DFT results

Within DFT-r2SCAN, Pd3Pt3In2 (space group Pmmm) is found to have an unscreened plasma energy of the conduction electrons of 4.84 eV, a minimum unscreened ħω_p over polarizations of 4.37 eV, a plasmonic quality factor −ε1/ε2 at 633 nm of 0.31, a fraction of incident sunlight absorbed by an opaque specimen of 36 %, a light transmittance τv of a 10 nm layer of 18 % and a spectral extent of optical hyperbolicity of 0.00 eV. Within r2SCAN+rVV10, NaPbLaCl6 (space group P-31c) is found to have a shortest Na–Cl bond length of 2.76 angstrom, a shortest La–Cl bond length of 2.79 angstrom and a shortest Pb–Cl bond length of 2.89 angstrom. Within DFT-r2SCAN, Mo substituting for Nb (site 2 of 2) in NbIr (space group Pmma) (1 in 12) is found to have a length of lattice vector a of 13.71 angstrom, a b-axis lattice constant of 2.849 angstrom, a cell parameter along the c axis of 4.845 angstrom, an avg. dopant–NN distance (12 neighbors) of 2.800 angstrom and a per-atom volume change ΔV/V0 of -0.610 %. PdSn4As2 (space group C2/m) was studied in r2SCAN+rVV10, where its occupation n_4s per As atom equals 1.6, its centre of gravity of the occupied As 4s states with respect to the Fermi energy equals -11.17 eV, its occupation n_4p per As atom equals 3.6 and its centre of gravity of the occupied As 4p states with respect to the Fermi energy equals -3.37 eV. Ba3CeSe7 (space group Imm2) was studied in r2SCAN+rVV10, where its bulk elastic modulus equals 42 GPa. Within DFT-r2SCAN, Pd4Cu4Ag (space group P-1) is found to have a DOS at EF of 0.31 per eV per atom. VOI2Br (space group C2/m) was studied in r2SCAN+rVV10, where its calculated electronic band gap Eg with SOC included equals 0.00 eV. Within DFT-r2SCAN, Ti3Ir2CuGaAl2 (space group Amm2) (remark: metallic, and in good metals electrons carry most of the heat) is found to have a K/μ of 1.92, a speed of sound (longitudinal) of 5.81 km/s, a transverse acoustic velocity of 3.22 km/s, an average acoustic velocity of 3.59 km/s, a Debye temperature TD of 435 K and a minimum lattice thermal conductivity of 1.1 W/mK. Within DFT-r2SCAN, LaScGa4 (space group P6/mmm) is found to have a DOS at EF of 0.57 per eV per atom. Within DFT-r2SCAN, LiNpCu2P2 (space group P-3m1) is found to have an unscreened plasma energy of the conduction electrons of 2.22 eV, a minimum unscreened ħω_p over polarizations of 1.80 eV, an energy of the lowest plasmon mode of 16.79 eV, a fraction of incident sunlight absorbed by an opaque specimen of 57 %, a light transmittance τv of a 10 nm layer of 30 % and a spectral extent of optical hyperbolicity of 0.00 eV. MnIn2O5 (space group Pnma) was studied in r2SCAN+U, where its effective mass of electrons along the crystallographic b axis equals 0.34 m_0, its electron effective mass me* along the a direction equals 1.8 m_0 and its electron mass parallel to the c-axis equals 1.8 m_0. Within Meep, on r2SCAN with the gap of HSE06, YAg3OCl4 (space group P4/nmm) is found to have a polarization extinction ratio (PER) of the wire grid at 193 nm of 29.1 dB and a transmittance of the wire-grid polariser at a wavelength of 193 nm of 28 %.